Crystal; Space group; Method; Energy of formation [eV/atom]
beryllium telluride; F-43m; LAK; -0.38